DFT results

| Crystal | Space group | System | Method | Remark | Result |
|---|---|---|---|---|---|
| Zn(SCN)₂ (11-2) surface | #12 | - | DFT (r2SCAN) | perhaps lowered by a distortion | E_surf 0.04 J/m² |
| CuZrSnS₄ | #74 | - | DFT (r2SCAN) | - | shear modulus 32.8 GPa; tensile modulus 85.4 GPa; Poisson's ratio (μ) 0.30; ρ_calc 4.51 g/cm3; hydrostatic bulk modulus 72.3 GPa; universal anisotropy factor AU 0.25 |
| Nb₂VAu | #123 | - | DFT (PBEsol) | - | elastic-constant Debye temperature TD 252.4 K |
| MgBeSi₂As₄ | #82 | (001)-plane biaxial strain: -1% | LAK | - | direction-averaged hole mass mh (harmonic mean) 0.304 m0; elastic strain energy 1.689 meV/atom; average of the two in-plane principal stresses (tension taken as positive) -1.242 GPa |
| Cu₂AlBSe₄ | #82 | - | r2SCAN + SOC | - | intrinsic a-axis conductivity normalised by the relaxation time τ at 900 K 8.7e-05 ×10¹⁸ per Ω m s; c-axis electrical conductivity per relaxation time σ/τ of the undoped material at 900 K 8.2e-05 ×10¹⁸ per Ω m s |
| Mn2NbB4 | Immm | - | DFT (PBEsol) | - | formation energy -0.65 eV/atom |
| Ni₃In₂Sn | #155 | - | hybrid DFT (HSE06) | - | density of states within about 0.4 eV of the Fermi energy 0.367 states/eV per atom; highest Gamma-point phonon wavenumber of the calculated cell 226.6 1/cm |
| 2L-CuSe₂Cl | - | - | r2SCAN+rVV10 | - | work of separation 0.283 J/m²; shear stiffness 21.1 GPa/nm; vertical separation Δz from the lower layer's top atom to the upper layer's bottom atom 2.308 Å |
| Y₂SiO₅(001)/Co(0001) interface | - | - | r2SCAN+rVV10 | this method failed a lab check: a work of adhesion's change between two substrates | work of separation 1.05 J/m²; effective work of adhesion min(W_sep, 2γ_metal) 1.05 J/m²; contact angle θ 126 deg |
| ScFeO₃ | #38 | - | DFT (PBEsol) | not the ground state | wavenumber of the lowest-lying optical phonon at the Brillouin zone centre (negative if imaginary) 173.0 1/cm |
| BaCuSeF | #129 | antisite selenium on the fluorine sublattice | hybrid DFT (HSE06) | - | (0/-) defect level above the top of the valence band 0.10 eV; (0/-) defect level below the bottom of the conduction band 2.45 eV |
| CsIn₂Br₄ | #5 | - | r2SCAN+rVV10 | - | VBM-referenced center of mass of the occupied Br 4p partial DOS -2.63 eV |
| GeAs₂Te₄ | #166 | germanium-site chlorine, site fraction 1/4 | MACE-MPA-0 (machine-learned potential) | doubtful: it includes the strain energy of another functional's geometry | substitution energy E_sub 0.14 eV |
| Zr3FeCo8 | R3m | - | DFT (r2SCAN) | - | Fe atomic magnetic moment μ(Fe) 3.15 μB |
| 2H-WTe₂ | #194 | tungsten-site molybdenum, at the defect's most favorable μ limit | r2SCAN+rVV10 with HSE06 band edges | further charges may be stable | defect formation enthalpy with the Fermi energy at midgap 0.01 eV |
| Li₂BeH₄ | #121 | - | DFT (r2SCAN) | - | principal EFG component Vzz at the Li site 0.082 ×10²¹ V/m²; Li-site field-gradient asymmetry parameter 0.00; Li quadrupolar coupling constant CQ (absolute value) 0.080 MHz; max. NQR freq. (Li) 0.040 MHz; principal EFG component Vzz at the Be site 0.06 ×10²¹ V/m²; Be-site field-gradient asymmetry parameter 0.00 |